Simulation summary

We ran r²SCAN on Ba3Al2Ge4 (C2/m, No. 12) and found that its absorptive part of the interband relative permittivity at 3 eV is 19 and its absorptive part of the interband relative permittivity at 5 eV is 7.4.
We ran r²SCAN on dibarium pyrophosphate (Ba2P2O7) (P1, No. 1) and found that its bulk elastic modulus is 61 GPa.
We ran r²SCAN on V2CuSb3 (P-4m2, No. 115) and found that its enthalpy of formation is -0.07 eV per atom.
We ran r²SCAN on Nd2NiO4 (I4/mmm, No. 139) and found that its site-averaged Ni spin moment (incl. induced contributions) is 1.8 μ_B.
We ran HSE on C16H12CoN8 (P-1, No. 2) and found that its calculated VBM–CBM gap is 3.36 eV.
When BaZn2(PO4)2 (P21/c, No. 14) is calculated with r²SCAN, the conduction-band effective mass at 11° from [10−1] is 0.49 m_0, the m_e*[010] is 0.50 m_0 and the conduction-band effective mass at 15° from [101] is 0.52 m_0.
When GePN3 (P21) (at 600 K) is calculated with r²SCAN, the cubic anharmonicity of the forces at classical thermal amplitudes as a percentage of the harmonic term is 16, the 100 × τ_4ph⁻¹/τ_total⁻¹ for heat-carrying modes is 7 and the wave-like tunneling share of κ_L in percent is 1.
We ran HSE on BaAgBi (P63/mmc) and found that its calculated VBM–CBM gap is 0.00 eV.
We ran HSE on BaAl2GaSi (I4mm) and found that its V/N is 21.8 Å³ per atom.
When Sc3Nb2WC6 (C2/m, No. 12) is calculated with r²SCAN, the ħω_p is 4.31 eV, the RMS Fermi velocity is 6.43 ×10⁵ m/s, the product of resistivity and mean free path is 17.2 ×10⁻¹⁶ Ω m², the lowest plasma frequency ω_p is 4.21 eV, the maximum Drude plasma frequency is 4.42 eV and the ρ_0λ along the best axis is 16.3 ×10⁻¹⁶ Ω m².
We ran r²SCAN+rVV10 with HSE06 band edges on interstitial H in InBr3 (R-3) (in the growth that favours it most) and found that its formation energy at the VBM for charge state +1 is -0.58 eV and its formation energy at the VBM for charge state -1 is 5.29 eV.
We ran r²SCAN+rVV10 on Rb2Pu2HfS6 (C2/m, No. 12) and found that its magnitude of e²qQ/h at the Hf site is 191 MHz and its highest nuclear quadrupole resonance frequency of hafnium is 40.8 MHz.
When Sr2Pt3CuSn4 (P-4m2, No. 115) is calculated with PET-OMat-S (machine-learned potential) (remark: without LO-TO splitting), the highest phonon wavenumber at q = 0 (without LO–TO splitting) is 174 cm^-1.
We ran the study of a defect (r²SCAN+rVV10, against HSE06's band edges) on a B-for-C substitution in hexachlorobenzene (perchlorobenzene) and found that its formation energy of the defect with the Fermi level at mid-gap, under growth conditions that favour it is 2.89 eV.
We ran r²SCAN with HSE06 band edges on a Pt vacancy in PtSi3P2 (P1, No. 1) (site 1a at 0 0 0, in the growth that favours it most) and found that its defect formation energy E^f for a mid-gap Fermi level is 3.27 eV.
When hexagonal Ti(10-11) grown on orthorhombic GeS(100) is calculated with r²SCAN+rVV10, the minimum distance across the interface d_min is 2.27 Å and the interface dipole potential is -0.68 eV.